DFT results

| Crystal | Symmetry | Functional | Result |
|---|---|---|---|
| HfTiNbRuN4 | P2/m | PET-OMat-S (machine-learned potential) | cell volume V 84.93 Å³; number of formula units Z 1 |
| barium oxide | P6₃/mmc | PET-OMAD-S+D3(BJ) (machine-learned potential) | unit cell volume 95.03 Å³; number of atoms in the cell 4 |
| Rh₅AgIn₄ | P4/mmm | r2SCAN+D3(BJ)-ATM | unit cell volume 161.3 Å³; number of formula units Z 1; volume per atom 16.13 Å³ |
| Zn2OTe | P1 | r2SCAN+rVV10 | unit cell volume (80 atoms) 1593 Å³ |
| BSeCl | Amm2 | r2SCAN+D3(BJ) | cell volume 146.4 Å³; number of formula units Z 2 |
| AgPb | Pm3̄m | PBE | volume of the unit cell 48.95 Å³; number of formula units Z 1 |
| Ba₈Cu₃Au₃Zn₂ | P1 | PBEsol | unit cell volume 512.0 Å³; number of atoms in the cell 16; volume per atom 32.00 Å³ |
| ZnSc₂ZrN₄ | I4̄ | r2SCAN0+SOC | volume of the conventional unit cell (16 atoms) 223.9 Å³ |
| Sr3CaMn4O12 | C2 | PBE+U | volume of the unit cell 459.2 Å³; number of atoms in the cell 40 |
| Na₂ReF₆ | P3̄m1 | PBEsol | volume of the unit cell (9 atoms) 115.3 Å³; volume per atom 12.81 Å³ |
| Au₃Zn₂Cu₆ | C2/m | PBEsol | unit cell volume 292.9 Å³; number of atoms in the cell 22 |
| VNICl3 | P-1 | HSE06+D3(BJ) | unit cell volume (12 atoms) 301.8 Å³ |